DFT results

crystal & space group & method & result \\
\hline
Ag$_{3}$Al$_{7}$ & P-1 & r2SCAN & mean Bader charge (Ag) -0.79 e; mean Bader charge (Al) 0.34 e \\
Cm$_{2}$PN$_{4}$ & Pnma & r2SCAN & mean Bader charge (Cm) 1.99 e; mean Bader charge (P) 3.57 e; mean Bader charge (N) -1.89 e \\